Within GGA-PBEsol, v$_{Co}^{0}$ (next to 8 Ga) in Co$_4$Ga$_3$Zn in P4/mmm, No. 123 (supercell of 32 atoms) (remark: doubtful) is found to have a net spin magnetic moment per cell of 0.551 μ_B.
Within SOGGA, Sb$_{Se}$ in NpOSe in P4/nmm, No. 129 (sublattice concentration 1/8) is found to have a net spin magnetic moment per cell of 23.58 μ_B and a highest spin moment of any atom of 3.223 μ_B.
Within WC, Ge$_{Al}$ (next to 3 P and 1 Sb) in Al$_2$Ga$_2$P$_3$Sb in P3m1, No. 156 (25% Ge doping) (remark: doubtful) is found to have a net spin magnetic moment per cell of 0.260 μ_B and a highest spin moment of any atom of 0.052 μ_B.
V substituting for Mo in CsScMo2O8 in P-3m1 (1 in 6) was studied in HSE, where its net spin magnetic moment per cell equals 1 μ_B and its highest spin moment of any atom equals 0.582 μ_B.
Within GGA-PBEsol, Cu$_{Ge}$ (site 2 of 3) in calcium metagermanate wollastonite (sublattice concentration 1/6) is found to have a net spin magnetic moment per cell of 3 μ_B and a highest spin moment of any atom of 1.000 μ_B.
Within GGA-PBEsol, a B substitutional on Zn (4-fold site) in tetragonal Zn2TiO4 (1 in 8) is found to have a net spin magnetic moment per cell of 0.957 μ_B and a highest spin moment of any atom of 0.190 μ_B.
Within TASK, Pt substituting for Mg in zinc-blende MgSe in F-43m (1 in 27) is found to have a net spin magnetic moment per cell of 1.991 μ_B and a highest spin moment of any atom of 1.043 μ_B.
Mn$_{Zn}$ in wurtzite zinc(II) selenide (sublattice concentration 1/18) was studied in r²SCAN, where its net spin magnetic moment per cell equals 5 μ_B and its highest spin moment of any atom equals 4.413 μ_B.
Within BLYP+D3(BJ), v$_{Cd}^{0}$ (site 1 of 2) in CdO$_3$Zn$_2$ in Pm, No. 6 (supercell of 24 atoms) is found to have a net spin magnetic moment per cell of 1.962 μ_B and a highest spin moment of any atom of 0.440 μ_B.
Cu substituting for Zn in ScAg2ZnF7 in Imm2 (1 in 4) was studied in r²SCAN, where its net spin magnetic moment per cell equals 1 μ_B and its highest spin moment of any atom equals 0.794 μ_B.
Within BEEF-vdW, Fe$_{Ga}$ in SC16 gallium(III) arsenide (sublattice concentration 1/16) (remark: doubtful: the moment doesn't fit the electron count, so bands are partly filled on this k-mesh) is found to have a net spin magnetic moment per cell of 4.392 μ_B and a highest spin moment of any atom of 3.169 μ_B.
V substituting for Zn (site 3 of 8) in ZnS in P3m1 (1 in 24) was studied in r²SCAN, where its net spin magnetic moment per cell equals 3 μ_B and its highest spin moment of any atom equals 2.397 μ_B.
V$_{Ba}^{0}$ in BaClNSr in R3m, No. 160 (supercell of 28 atoms) was studied in r2SCAN+D3(BJ), where its net spin magnetic moment per cell equals 2 μ_B and its highest spin moment of any atom equals 0.592 μ_B.
Mn substituting for Cr in CrPt2Pd in P4/mmm (1 in 8) was studied in r²SCAN (remark: doubtful), where its net spin magnetic moment per cell equals 25.65 μ_B.
Within DFT-LDA, v$_{N}^{0}$ (site 1 of 8) in Al$_2$Ga$_5$N$_8$Sc in Cm, No. 8 (supercell of 32 atoms) (remark: doubtful: the moment doesn't fit the electron count, so bands are partly filled on this k-mesh) is found to have a net spin magnetic moment per cell of 0.835 μ_B and a highest spin moment of any atom of 0.248 μ_B.
Within r2SCAN+rVV10, Ni$_{Co}$ in double perovskite CoO$_6$Sr$_2$Te (sublattice concentration 1/4) is found to have a net spin magnetic moment per cell of 11 μ_B and a highest spin moment of any atom of 2.637 μ_B.